Simulation summary

formula, symmetry, case, functional, remark, result
1L-SnO/1L-phosphorene, -, -, HSE06 with r2SCAN's spin-orbit shift, -, calculated band gap of phosphorene 1.55 eV; calculated band gap of SnO 3.96 eV
CsOH, #62, -, r²SCAN, -, α_e 4.45; stabilisation energy of the electron polaron 149 meV; polaron effective mass m*_p (electron) 2.0 m₀; average energy of the polar longitudinal-optic modes 31 meV
brookite (TiO2), -, "vacant O site, Wyckoff position 8c at (0.18, 0.51, 0.35), growth conditions giving the defect its lowest formation energy", r2SCAN with HSE06 band edges, further charges may be stable, formation energy at the VBM for charge state +2 -5.63 eV; formation energy at the VBM for charge state +1 -1.79 eV; formation energy at the VBM for charge state 0 2.08 eV
Ca2RhAuN, #123, -, r²SCAN, -, worst-axis ρ_0λ 39.4 ×10⁻¹⁶ Ω m²